Simulation summary

Task: estimate the DFT (r2SCAN) result for cubic Y2Si2O7 (space group Fd-3m).
Answer: unit-cell volume (Z = 8) 888.8 Å³

Task: estimate the DFT-PBEsol result for MoPb2 (space group P6222).
Answer: unit-cell volume 193.8 Å³ and number of formula units Z 3

Task: estimate the DFT (r2SCAN) result for Ti4AlN2 (space group Cmcm).
Answer: unit-cell volume 350.3 Å³ and number of formula units Z 4

Q: What does HISS give for tetragonal FePt2Zn intermetallic (space group P4/mmm)?
A: The unit-cell volume (4 atoms) is 57.49 Å³.